{"formula": "WVTiC3", "sg": "P-6", "xc": "AM05", "unit cell volume (6 atoms) [Å³]": 59.51}
{"formula": "NbCo3C4", "sg": "Pm-3m", "xc": "DFT-r2SCAN", "unit cell volume (Z = 1) [Å³]": 71.66}
{"formula": "Os", "sg": "P63/mmc", "xc": "revPBE", "unit cell volume (2 atoms) [Å³]": 28.76, "volume per atom [Å³]": 14.38}
{"formula": "Au2Cu2Sn", "sg": "I4mm", "xc": "DFT (LDA)", "unit cell volume [Å³]": 156.7, "number of atoms in the cell": 10}
{"formula": "Pd2Au3Ag", "sg": "C2/m", "xc": "DFT-r2SCAN", "unit cell volume (Z = 2) [Å³]": 199.1, "volume per atom [Å³]": 16.59}
{"formula": "CsRbOsO4", "sg": "I-4", "xc": "DFT-r2SCAN", "unit cell volume [Å³]": 376.2, "number of formula units Z": 2}
{"formula": "Ti2Hf3WC3", "sg": "P3m1", "xc": "DFT-HSE06", "unit cell volume (9 atoms) [Å³]": 131.0}
{"formula": "TiO2", "sg": "P42/nmc", "xc": "SevenNet-l3i5 (machine-learned potential)", "unit cell volume [Å³]": 60.90, "number of atoms in the cell": 6}
{"formula": "SnSiGe2", "sg": "P3m1", "xc": "DFT (LDA)", "unit cell volume [Å³]": 97.02, "number of formula units Z": 1}
{"formula": "Zr2InS", "sg": "R3m", "xc": "PET-MAD-S 1.6 (machine-learned potential)", "remark": "doubtful: it relaxed to a cell whose proportions differ from the given one's by over 8%", "unit cell volume (hexagonal axes) [Å³]": 247.0, "number of atoms in the cell": 12, "volume per atom [Å³]": 20.58}
{"formula": "BaTiAs2O8", "sg": "P-3", "xc": "DFT-PBEsol", "unit cell volume (12 atoms) [Å³]": 171.6}
{"formula": "Au2CdSiS4", "sg": "I-42m", "xc": "DFT-r2SCAN", "unit cell volume [Å³]": 349.6, "number of formula units Z": 2}
{"formula": "Al4P3As", "sg": "I-42m", "xc": "PET-OMAD-S (machine-learned potential)", "unit cell volume (16 atoms) [Å³]": 336.4}
{"formula": "NbIr4", "sg": "I4/m", "xc": "MS1", "unit cell volume (Z = 2) [Å³]": 144.8}
{"formula": "HfTa2N4H2", "sg": "P-3m1", "xc": "DFT-PBEsol", "unit cell volume (Z = 1) [Å³]": 86.85}
{"formula": "Y3ZrAs4", "sg": "Cmmm", "xc": "rev-vdW-DF2", "unit cell volume (16 atoms) [Å³]": 372.5}
{"formula": "L12 TaRh3", "sg": "Pm-3m", "xc": "BLYP", "unit cell volume (4 atoms) [Å³]": 61.64}
{"formula": "Ti2MoAl", "sg": "Ama2", "xc": "DFT-HSE06", "unit cell volume [Å³]": 255.6, "number of atoms in the cell": 16}
{"formula": "InNbF6", "sg": "R-3", "xc": "r2SCAN+rVV10", "unit cell volume (hexagonal axes) [Å³]": 369.1, "number of formula units Z": 3}
{"formula": "Mg2La2Sb2P", "sg": "I4/mmm", "xc": "DFT-PBEsol", "unit cell volume (Z = 2) [Å³]": 379.2, "volume per atom [Å³]": 27.08}
{"formula": "WRe", "sg": "Pm-3m", "xc": "revPBE", "unit cell volume [Å³]": 31.58, "number of formula units Z": 1}
{"formula": "rhombohedral Bi2Se3", "sg": "R-3m", "xc": "PBEsol+D3(BJ)", "unit cell volume (hexagonal axes) [Å³]": 398.5, "number of atoms in the cell": 15}
{"formula": "Mg2ZnP2", "sg": "P3m1", "xc": "r2SCAN+rVV10", "unit cell volume (Z = 1) [Å³]": 90.70}
{"formula": "TbPSe4", "sg": "P-1", "xc": "r2SCAN+rVV10", "unit cell volume (Z = 2) [Å³]": 323.8}
{"formula": "Ag2Ga2SeSTe2", "sg": "C2", "xc": "MACE-MPA-0 (machine-learned potential)", "unit cell volume [Å³]": 443.2, "number of atoms in the cell": 16}
{"formula": "BaCaHf2O6", "sg": "P4/mmm", "xc": "DFT-PBE", "remark": "doubtful", "unit cell volume [Å³]": 143.0, "number of formula units Z": 1}
{"formula": "LiCuO", "sg": "I4/mmm", "xc": "DFT-r2SCAN", "unit cell volume [Å³]": 269.3, "number of atoms in the cell": 24}
{"formula": "PoS2", "sg": "P-1", "xc": "r2SCAN+D3(BJ)", "unit cell volume (Z = 1) [Å³]": 81.05}
{"formula": "CoSn3F3", "sg": "R3m", "xc": "r2SCAN+rVV10", "unit cell volume (hexagonal axes) [Å³]": 362.5, "number of formula units Z": 3, "volume per atom [Å³]": 17.26}
{"formula": "Cs3Cl2I", "sg": "P-3m1", "xc": "DFT-r2SCAN", "unit cell volume [Å³]": 286.6, "number of atoms in the cell": 6}
{"formula": "SrMgTl2", "sg": "Fm-3m", "xc": "sX-LDA", "unit cell volume [Å³]": 440.8, "number of formula units Z": 4}
{"formula": "SnSi3Ge4", "sg": "P-43m", "xc": "PW91", "unit cell volume (8 atoms) [Å³]": 190.2}